Task: estimate the r²SCAN+rVV10 result for cubic Ba2RuH6 in Fm-3m.
Answer: ΔE_f -0.68 eV per atom

Task: estimate the GGA-PBE result for orthorhombic GdPtSi in Pnma.
Answer: maximum local magnetic moment 6.96 μB, saturation magnetization 0.00 T, modulus of the electron spin polarization P(E_F) 0.0 % and energy of the lowest non-ferromagnetic order relative to the ferromagnetic state -7 meV per magnetic atom

Q: What does GGA-PBE give for C15 CaPt2?
A: The total magnetic moment per atom is 0.00 μB/atom.

Q: What does GGA-PBEsol give for BaPdH2 in P4/mbm?
A: The total magnetic moment per atom is 0.00 μB/atom.

Q: What does r²SCAN give for orthorhombic Cu2MgO4 in Imma?
A: The mean atomic volume is 10.0 Å3/atom.

Q: What does vdW-DF-cx give for hexagonal Hg2Ta3S6 in P-6m2?
A: The total magnetic moment per atom is 0.00 μB/atom.

Task: estimate the r²SCAN+rVV10 result for the (001) facet of orthorhombic BaLa2C6 in Fmmm.
Answer: surface energy γ 0.74 J/m^2

Task: estimate the r²SCAN+U result for tetragonal LiNiVO4 in P4_122 (remark: the magnetic order is undecided).
Answer: maximum local magnetic moment 1.68 μB, saturation magnetization 0.00 T and energy of the lowest non-ferromagnetic order relative to the ferromagnetic state 0.0 meV per magnetic atom

Task: estimate the r²SCAN result for triclinic Na2SbAsSe4 in P1.
Answer: theoretical density 4.21 g/cc, energy relative to the most stable decomposition products 6 meV per atom and E_coh 2.91 eV per atom

When CdTe (F-43m) is measured, the band gap is 1.5 eV (bulk).
Q: What does LDA give for zinc blende CdTe in F-43m?
A: The calculated bandgap energy is 0.65 eV.

Q: What does r²SCAN give for hexagonal PuCl3 in P6_3/m?
A: The total magnetic moment per atom is 1.25 μB/atom.

Q: What does GGA-PBEsol give for NiAgAl in I4mm?
A: The K_0 is 143 GPa.

Task: estimate the PBEsol+DMFT at 600 K with a fixed double counting result for hexagonal LaNi3Zn2 in P6/mmm.
Answer: smaller of the magnetic-ion shares of the valence and conduction band edge states in DMFT, taken as 0 when no gap exists or a wide band sets it 0.0 %

Q: What does GGA-PBEsol give for monoclinic Ga2Al3Sb2As3 in Cm (remark: doubtful: it includes the strain energy of another functional's geometry)?
A: The ΔE_f is -0.25 eV per atom.

Task: estimate the GGA-PBE result for cubic YRh3 in Pm-3m.
Answer: total magnetic moment per atom 0.00 μB/atom

Task: estimate the r²SCAN result for tetragonal ThCuPO in P4/nmm.
Answer: ΔE_f -2.19 eV per atom